{"formula": "Ga₃Nb₂Hf₃", "sg": "P6₃/mcm", "xc": "DFT-r2SCAN", "incompressibility [GPa]": 147}
{"formula": "Mo₂CaO₄", "sg": "Pmmn", "xc": "r²SCAN+U", "G-modulus [GPa]": 42.8, "E-modulus [GPa]": 114, "transverse contraction ratio": 0.33, "D_calc [g/cm³]": 5.23, "inverse volume compressibility [GPa]": 109, "universal anisotropy factor A_U": 0.54}
{"formula": "PaAgKSe₄", "sg": "P2₁/m", "xc": "r²SCAN+rVV10", "plasma energy [eV]": 2.34, "root-mean-square Fermi velocity [×10⁵ m/s]": 6.69, "product of electrical resistivity ρ and carrier mean free path λ [×10⁻¹⁶ Ω m²]": 61.3, "minimum plasma frequency [eV]": 0.04, "maximum Drude plasma frequency [eV]": 4.04, "product of resistivity and electron mean free path along the most favourable axis [×10⁻¹⁶ Ω m²]": 20.4}
{"formula": "SnAg₂BaTeS₃", "sg": "P1", "xc": "r²SCAN+rVV10 shifted to the HSE06 gap", "refractive index at 589 nm for light polarized at 34° to a": 2.70, "RI at 589 nm (vibration direction 26° from b)": 2.93, "refractive index at 589 nm at 43° to the c axis": 3.07}
{"formula": "MnZr₂", "sg": "P3̄m1", "xc": "DFT-r2SCAN", "unscreened intraband plasma energy [eV]": 2.27, "smallest principal value of unscreened ħω_p [eV]": 1.93, "lowest volume plasmon energy E_p [eV]": 16.32, "plasmonic FOM (−Re ε/Im ε) at 633 nm": 0.10, "total solar absorptance of an opaque surface [%]": 38, "visible light transmission (VLT) through a 10 nm film [%]": 21}
{"formula": "C8H20I4N4Zn", "sg": "P-1", "xc": "r²SCAN+rVV10", "average volume per atom [Å^3/atom]": 12}
{"formula": "Ta₃Li₂N₅", "sg": "C2/m", "xc": "DFT-r2SCAN", "ε_2^inter(0.5 eV)": 64, "ε_2^inter(0.75 eV)": 31, "ε_2^inter(1 eV)": 14, "ε_2^inter(1.25 eV)": 7.6, "ε_2^inter(1.5 eV)": 4.9, "ε_2^inter(2 eV)": 4.8}
{"formula": "AlAgGeO₄", "sg": "I4̄", "xc": "DFT-PBEsol", "average volume per atom [Å^3/atom]": 14}
{"formula": "ReWTa₂(111) surface", "sg": "Cmmm", "xc": "DFT-r2SCAN", "surface energy γ [J m-2]": 3.4}
{"formula": "SrBe2MnF8", "sg": "C2/m", "xc": "r²SCAN+U", "closest Be–F contact distance [Å]": 1.52, "closest Mn–F contact distance [Å]": 2.04, "closest Sr–F contact distance [Å]": 2.48}
{"formula": "Rh₆LaSiSb₃", "sg": "P6̄m2", "xc": "DFT-r2SCAN", "N(E_F) with SOC [per eV per atom]": 0.57}
{"formula": "single-layer HfS₂ contacted by PtTe", "xc": "r²SCAN+rVV10 with HSE06 band edges", "remark": "this method failed a lab check: a barrier's change between two contacts, against spectra", "E_c − E_F at the interface [eV]": 0.289, "E_F − E_v at the interface [eV]": 1.76}